Calculated properties

[r2SCAN+rVV10] Tl3VSe2S2 (Fmm2): dNN(V–S) = 2.14 angstrom, dNN(V–Se) = 2.29 angstrom, dNN(Tl–S) = 3.04 angstrom
[r2SCAN+U] InCr2VO6 (R3): dNN(Cr–O) = 1.97 angstrom, dNN(V–O) = 2.01 angstrom, dNN(In–O) = 2.09 angstrom
[r2SCAN] La4O4S3 (Amm2): closest S–S contact distance = 2.15 angstrom, dNN(La–O) = 2.34 angstrom, dNN(La–S) = 3.10 angstrom
[r2SCAN] Ba2Cu2ThS5 (C2/m): dNN(Cu–S) = 2.31 angstrom, dNN(Th–S) = 2.76 angstrom, dNN(Ba–S) = 3.09 angstrom
[r2SCAN] Zr4FeCo (I422): dNN(Zr–Co) = 2.72 angstrom, dNN(Zr–Fe) = 2.72 angstrom
[r2SCAN+rVV10] Rb2ReS4 (Pnma): dNN(Re–S) = 2.17 angstrom, dNN(Rb–S) = 3.26 angstrom
[r2SCAN] MgRhAl5 (P4/mmm): dNN(Rh–Al) = 2.51 angstrom, closest Al–Al contact distance = 2.71 angstrom, dNN(Mg–Al) = 2.86 angstrom
[r2SCAN] Sr3Ag2Ge3 (Cmcm): closest Ge–Ge contact distance = 2.42 angstrom, dNN(Ag–Ge) = 2.67 angstrom, dNN(Sr–Ge) = 3.28 angstrom, dNN(Sr–Ag) = 3.29 angstrom